First-principles data

rubidium rhodium fluoride (RbRhF6) (#166) by PET-OMat-S (machine-learned potential) => compression modulus 15 GPa
Sn3As4 (P-43m) by r²SCAN+rVV10 => compression modulus 45 GPa